First-principles data

Within r²SCAN+D3(BJ)-ATM, cadmium substituting for scandium in ordered Sc<sub>0.25</sub>Ga<sub>0.25</sub>Al<sub>0.25</sub>In<sub>0.25</sub>N (space group Pm) (1 in 4) is found to have a total magnetization of the cell of 1 Bohr magnetons and a largest atomic spin magnetic moment of 0.407 Bohr magnetons. Within MN12-SX, a neutral missing chromium atom in AlCr (space group Fd-3m) (32-atom cell) (remark: doubtful) is found to have a total magnetization of the cell of 6 Bohr magnetons.